Simulation summary

Tm2S3 (Ia-3) by revTPSS -> conventional cell volume (Z = 16) 1953 Å³